First-principles data

With r2SCAN shifted to the HSE06 gap, we obtain for monoclinic DyI₃O₉ [P2₁/c] (remark: 4f levels left out) a direct absorption edge (α = 1 μm⁻¹) of 4.98 eV, a calculated E_onset − E_g of 0.07 eV, a direct absorption edge (α = 10 μm⁻¹) of 5.22 eV, a direct-transition absorption coefficient α(589 nm) of 0.00 per μm and a limiting efficiency of a 0.5-micrometre-thick solar cell based on the direct absorption spectrum of 0.0 %.
Calculations on hexagonal HoCaNaH₆ [P6̄] with r2SCAN shifted to the HSE06 gap (remark: 4f levels left out) yield a direct absorption edge (α = 1 μm⁻¹) of 4.74 eV, a calculated E_onset − E_g of 0.52 eV, a direct absorption edge (α = 10 μm⁻¹) of 4.78 eV, a direct-transition absorption coefficient α(589 nm) of 0.00 per μm and a limiting efficiency of a 0.5-micrometre-thick solar cell based on the direct absorption spectrum of 0.0 %.
With r2SCAN shifted to the HSE06 gap, we obtain for monoclinic YPb₂SbO₆ [C2/m] a direct absorption edge (α = 1 μm⁻¹) of 3.55 eV, a calculated E_onset − E_g of 0.19 eV, a direct absorption edge (α = 10 μm⁻¹) of 4.43 eV, a direct-transition absorption coefficient α(589 nm) of 0.00 per μm and a limiting efficiency of a 0.5-micrometre-thick solar cell based on the direct absorption spectrum of 0.9 %.
With r2SCAN+U shifted to the HSE06 gap, we obtain for tetragonal MnCd₂SrF₈ [I4̄] a direct absorption edge (α = 1 μm⁻¹) of 6.16 eV, a calculated E_onset − E_g of 1.85 eV, a direct absorption edge (α = 10 μm⁻¹) of 7.05 eV, a direct-transition absorption coefficient α(589 nm) of 0.00 per μm and a limiting efficiency of a 0.5-micrometre-thick solar cell based on the direct absorption spectrum of 0.0 %.
With r2SCAN+rVV10 shifted to the HSE06 gap, we obtain for C8H12Cl2N2O2 [P-1] a direct absorption edge (α = 1 μm⁻¹) of 5.12 eV, a calculated E_onset − E_g of 0.01 eV, a direct absorption edge (α = 10 μm⁻¹) of 5.13 eV, a direct-transition absorption coefficient α(589 nm) of 0.00 per μm and a limiting efficiency of a 0.5-micrometre-thick solar cell based on the direct absorption spectrum of 0.0 %.
With r2SCAN+rVV10 shifted to the HSE06 gap, we obtain for NaMn(SCN)3·3H2O [P-3] a direct absorption edge (α = 1 μm⁻¹) of 4.38 eV, a calculated E_onset − E_g of 0.00 eV, a direct absorption edge (α = 10 μm⁻¹) of 4.40 eV, a direct-transition absorption coefficient α(589 nm) of 0.00 per μm and a limiting efficiency of a 0.5-micrometre-thick solar cell based on the direct absorption spectrum of 0.0 %.
Calculations on orthorhombic AlCuCsF₆ [Pnma] with r2SCAN shifted to the HSE06 gap yield a direct absorption edge (α = 1 μm⁻¹) of 4.67 eV, a calculated E_onset − E_g of 0.09 eV, a direct absorption edge (α = 10 μm⁻¹) of 6.23 eV, a direct-transition absorption coefficient α(589 nm) of 0.00 per μm and a limiting efficiency of a 0.5-micrometre-thick solar cell based on the direct absorption spectrum of 0.0 %.
With r2SCAN+rVV10 shifted to the HSE06 gap, we obtain for hexagonal TbPrH₂I₄ [P6̄m2] (remark: 4f levels left out) a direct absorption edge (α = 1 μm⁻¹) of 3.75 eV, a calculated E_onset − E_g of 0.22 eV, a direct absorption edge (α = 10 μm⁻¹) of 4.11 eV, a direct-transition absorption coefficient α(589 nm) of 0.00 per μm and a limiting efficiency of a 0.5-micrometre-thick solar cell based on the direct absorption spectrum of 0.3 %.
With r2SCAN+rVV10 shifted to the HSE06 gap, we obtain for triclinic BiRbCl₁₄ [P1] a direct absorption edge (α = 1 μm⁻¹) of 3.77 eV, a calculated E_onset − E_g of 0.05 eV, a direct absorption edge (α = 10 μm⁻¹) of 4.01 eV, a direct-transition absorption coefficient α(589 nm) of 0.00 per μm and a limiting efficiency of a 0.5-micrometre-thick solar cell based on the direct absorption spectrum of 0.4 %.
With r2SCAN+rVV10 shifted to the HSE06 gap, we obtain for tetragonal ordered Ba₀.₇₅Sr₀.₂₅Cl₂ [I4/mmm] a direct absorption edge (α = 1 μm⁻¹) of 6.95 eV, a calculated E_onset − E_g of 0.34 eV, a direct absorption edge (α = 10 μm⁻¹) of 7.46 eV, a direct-transition absorption coefficient α(589 nm) of 0.00 per μm and a limiting efficiency of a 0.5-micrometre-thick solar cell based on the direct absorption spectrum of 0.0 %.
Calculations on Mn2Br3F [C2/m] with r2SCAN+U+rVV10 shifted to the HSE06 gap yield a direct absorption edge (α = 1 μm⁻¹) of 4.92 eV, a calculated E_onset − E_g of 0.56 eV, a direct absorption edge (α = 10 μm⁻¹) of 5.54 eV, a direct-transition absorption coefficient α(589 nm) of 0.00 per μm and a limiting efficiency of a 0.5-micrometre-thick solar cell based on the direct absorption spectrum of 0.0 %.
Calculations on monoclinic CePb₂CsCl₈ [P2/m] with r2SCAN+U shifted to the HSE06 gap yield a direct absorption edge (α = 1 μm⁻¹) of 5.42 eV, a calculated E_onset − E_g of 1.43 eV, a direct absorption edge (α = 10 μm⁻¹) of 6.24 eV, a direct-transition absorption coefficient α(589 nm) of 0.00 per μm and a limiting efficiency of a 0.5-micrometre-thick solar cell based on the direct absorption spectrum of 0.0 %.